First-principles data

## I2Mg2SnTe2 (space group R-3m, no. 166)
r2SCAN+rVV10 results
cell volume (hexagonal axes): 664.4 Å³
number of formula units Z: 3